compound  space group  theory  result
h-scandium mononitride  P63/mmc  revPBE  directional harmonic mean hole mass ⟨1/mh*⟩⁻¹ 0.346 m_0
YSBr  Pmmn  r2SCAN meta-GGA  calculated band gap 3.32 eV